rhombohedral BaTiO3(11-20)/cubic Li3Sb(110) interface by r²SCAN+rVV10 with HSE06 band edges → VBM of the film relative to the substrate -3.33 eV, CBM of the film relative to the substrate -0.694 eV
F-43m ZnTe(110) on Ia-3 Lu2O3(110) by r²SCAN+rVV10 with HSE06 band edges → VBM of the film relative to the substrate 2.43 eV, CBM of the film relative to the substrate -1.25 eV
Pnma YF3(010) on F-43m SiC(110) by r²SCAN+rVV10 with HSE06 band edges → VBM of the film relative to the substrate -5.63 eV, CBM of the film relative to the substrate 2.46 eV
cubic InAs(110)/half-Heusler YNiSb(110) interface by r²SCAN+rVV10 with HSE06 band edges → VBM of the film relative to the substrate -0.71 eV, CBM of the film relative to the substrate -0.82 eV
F-43m ZnS(110) on Fm-3m BaS(100) by r²SCAN+rVV10 with HSE06 band edges → VBM of the film relative to the substrate -0.261 eV, CBM of the film relative to the substrate 0.0775 eV
rhombohedral MgB9N(0001)/cubic Ge(100) interface by r²SCAN+rVV10 with HSE06 band edges → VBM of the film relative to the substrate -1.14 eV, CBM of the film relative to the substrate 0.54 eV
trigonal La2O2S(01-11)/tetragonal BaSrTi2O6(110) [perovskite (100)] interface by r²SCAN+rVV10 with HSE06 band edges → VBM of the film relative to the substrate 1.25 eV, CBM of the film relative to the substrate 2.03 eV
P-3m1 TiS2(0001) on F-43m TbNiSb(110) by r²SCAN+rVV10 with HSE06 band edges (remark: 4f levels left out) → VBM of the film relative to the substrate -0.15 eV, CBM of the film relative to the substrate 0.01 eV